At the r2SCAN level, SrO (P6₃/mmc, No. 194) shows a calculated least direct gap of 3.03 eV. As measured, SrO (NaCl type, Fm-3m) has a smallest direct gap of 5.79 eV (single crystal, 2 K, direct gap at X point).

According to r2SCAN, Ba3Pt7Cu2 (R-3m) has a bulk modulus of 124 GPa.

At the r2SCAN+rVV10 level, Y₂NbS₅ (P1, No. 1) (remark: the magnetic order is undecided) shows a largest atomic moment of 0.61 μB, a magnetisation of 0.00 T, a size of the spin polarisation at Fermi level of 0.00 % and a lead of parallel spins over the best other order of -2 meV per magnetic atom.

At the r2SCAN+rVV10 with HSE06 band edges level, a Te self-interstitial (Teᵢ) in CaAgSbTe₃ (P2₁/m, No. 11) (in the growth that favours it most) shows a formation energy with Fermi level in mid gap of 1.38 eV.

At the r2SCAN level, MgBeO₂ (R3̄m, No. 166) shows a formation energy of -2.62 eV/atom.

According to r2SCAN+D4, Bi₂Pt₂AuTe₄ (P3̄m1, No. 164) has an exfoliation energy of 32.9 meV/Å² and an exfoliation energy without the dispersion term of 13.0 meV/Å².

At the r2SCAN level, In₂Ge₂O₇ (C2/m, No. 12) (at 9 GPa) shows a shear modulus (Hill average) of 53.73 GPa, a Young's modulus (Hill average) of 145.5 GPa, a Poisson's ratio (Hill average) of 0.354, a longitudinal speed of sound in a polycrystal of 6.305 km/s and a transverse speed of sound in a polycrystal of 2.998 km/s.

According to r2SCAN, MgAg₄Au₅ (P4/mmm, No. 123) has a mean Bader charge (Mg) of 1.64 e, a mean Bader charge (Ag) of 0.19 e and a mean Bader charge (Au) of -0.48 e.

According to HSE06, TiNbO4 (I41md) has a calculated least direct gap of 1.51 eV.

At the r2SCAN level, Mo₅B₂As (I4/mcm, No. 140) shows a mean Bader charge (Mo) of 0.58 e, a mean Bader charge (B) of -0.93 e and a mean Bader charge (As) of -1.04 e.

According to r2SCAN+rVV10, Cm₂Se₂S (Cmcm, No. 63) has an electron density of states mass of 0.34 m_e, an effective density of conduction states at 300 K of 4.9e+18 per cm³, a distance to the next conduction band of its spin of 0.38 eV, a distance to the conduction bottom of the other spin of 0.34 eV, a hole mass of 0.43 m_e and a hole density of states mass of 0.35 m_e.

At the r2SCAN level, Ir₃Ga₂Al (P4/mmm, No. 123) shows an interband ε2 (3 eV) of 15 and an interband ε2 (5 eV) of 7.3.

At the r2SCAN level, Cs₂Tl₃Pb (C2/c, No. 15) shows an electrons per atom (filled shells, Cs 5p) of 5.9, a band centre from the Fermi level (filled shells, Cs 5p) of -10.31 eV, an electrons per atom (filled shells, Tl 6s) of 1.6, a band centre from the Fermi level (filled shells, Tl 6s) of -5.83 eV, an electrons per atom (filled shells, Tl 6p) of 1.8 and a band centre from the Fermi level (filled shells, Tl 6p) of -2.17 eV.

According to r2SCAN, V5WCr4 (P4/mmm) has a states at Fermi level with spin-orbit coupling of 0.90 per eV per atom and a cohesive energy with spin-orbit coupling of 4.45 eV/atom.

According to r2SCAN, Fe₃Ni₃Rh₂ (Pmmm, No. 47) has a magnetisation of 1.57 T and a spin polarisation at Fermi level of -52 %.

According to r2SCAN, Li substituting for V in α-V2O5 (Pmmn) (1 in 8) has a substitution energy of 6.48 eV.